Computed values

[HSE] CdGa4Bi4Se in R3m: volume of the conventional unit cell (hexagonal axes) = 944.4 Å³, number of formula units Z = 3
[GGA-PBE] Pb3HfNb2O9 in Cmmm: cell volume V = 415.6 Å³, number of formula units Z = 2
[r²SCAN+rVV10] Na2TlLaI6 in R3: cell volume V (hexagonal axes, Z = 3) = 1252 Å³
[HSE] LaCO in C2/m: unit-cell volume = 205.8 Å³, number of formula units Z = 4
[r²SCAN+U] BaCu14O8 in C2/c: cell volume V (92 atoms) = 1308 Å³
[GGA-PBEsol] rutile-type palladium difluoride: unit cell volume = 80.76 Å³, number of atoms in the cell = 6
[GGA-PBEsol] SnPt3S3Se3Te2 in Pm: cell volume (Z = 1) = 271.9 Å³
[GGA-PBEsol] NbPdSi in Pnma: conventional cell volume = 177.8 Å³, number of formula units Z = 4, volume per atom = 14.82 Å³